Calculated properties

Within r2SCAN+rVV10 shifted to the HSE06 gap, TeSeO [P21/m] is found to have a refractive index at long wavelengths of 3.14, an electronic permittivity of 9.88, a refractive index at 589 nm of 3.71, a birefringence at long wavelengths of 1.127, a birefringence at 589 nm of 1.548 and an onset of direct absorption at 1 per μm of 2.18 eV.
Within r2SCAN+rVV10 shifted to the HSE06 gap, K3BeZr6Cl15 [No. 15] is found to have a refractive index at long wavelengths of 2.28, an electronic permittivity of 5.21, a refractive index at 589 nm of 2.42, a birefringence at long wavelengths of 0.024, a birefringence at 589 nm of 0.020 and an onset of direct absorption at 1 per μm of 1.66 eV.
Within r2SCAN+rVV10 shifted to the HSE06 gap, C13H15NOS2 [No. 4] is found to have a refractive index at long wavelengths of 1.80, an electronic permittivity of 3.25, a refractive index at 589 nm of 1.85, a birefringence at long wavelengths of 0.112, a birefringence at 589 nm of 0.122 and a Abbe number of 21.
Ba2Cd2P3 [No. 12] was studied in r2SCAN+rVV10 shifted to the HSE06 gap, where its refractive index at long wavelengths equals 3.13, its electronic permittivity equals 9.81, its refractive index at 589 nm equals 3.66, its birefringence at long wavelengths equals 0.195, its birefringence at 589 nm equals 0.492 and its onset of direct absorption at 1 per μm equals 1.37 eV.
Within r2SCAN+rVV10 shifted to the HSE06 gap, C30H16CuN6O2 [No. 2] is found to have a refractive index at long wavelengths of 2.82, an electronic permittivity of 7.93, a refractive index at 589 nm of 1.89, a birefringence at long wavelengths of 1.622, a birefringence at 589 nm of 1.182 and an onset of direct absorption at 1 per μm of 0.55 eV.
Within r2SCAN+rVV10 shifted to the HSE06 gap, C6H9ClN4O5 [No. 2] is found to have a refractive index at long wavelengths of 1.71, an electronic permittivity of 2.93, a refractive index at 589 nm of 1.74, a birefringence at long wavelengths of 0.304, a birefringence at 589 nm of 0.334 and a Abbe number of 32.
Within r2SCAN+rVV10 shifted to the HSE06 gap, Pb2In3PaTe6 [C2/m] is found to have a refractive index at long wavelengths of 3.83, an electronic permittivity of 14.7, a refractive index at 589 nm of 4.21, a birefringence at long wavelengths of 0.113, a birefringence at 589 nm of 0.113 and an onset of direct absorption at 1 per μm of 1.42 eV.
Within r2SCAN shifted to the HSE06 gap, TbMoO4Cl [No. 12] is found to have a refractive index at long wavelengths of 1.95, an electronic permittivity of 3.81, a refractive index at 589 nm of 2.00, a birefringence at long wavelengths of 0.122, a birefringence at 589 nm of 0.134 and a Abbe number of 28.